Within r²SCAN+rVV10, GaZn2NaBr6 (C2/c, #15) is found to have a field gradient Vzz (Na) of -0.63 ×10²¹ V/m², a field gradient's asymmetry (Na) of 0.09, a quadrupole coupling size (Na) of 1.59 MHz, a highest NQR line (Na) of 0.796 MHz, a field gradient Vzz (Zn) of 2.54 ×10²¹ V/m² and a field gradient's asymmetry (Zn) of 0.94.
Ga4AuCu3Sr2 (P-4m2, #115) was studied in r²SCAN, where its field gradient Vzz (Sr) equals 0.83 ×10²¹ V/m², its field gradient's asymmetry (Sr) equals 0.04, its quadrupole coupling size (Sr) equals 6.08 MHz and its highest NQR line (Sr) equals 1.01 MHz.
Within r²SCAN, Ba2Ga3Si (Fmmm) is found to have a field gradient Vzz (Si) of -1.13 ×10²¹ V/m² and a field gradient's asymmetry (Si) of 0.27.
Within r²SCAN, AlBiAg2S4 (Pmn2_1, #31) is found to have a field gradient Vzz (Al) of 0.99 ×10²¹ V/m², a field gradient's asymmetry (Al) of 0.89, a quadrupole coupling size (Al) of 3.50 MHz and a highest NQR line (Al) of 0.941 MHz.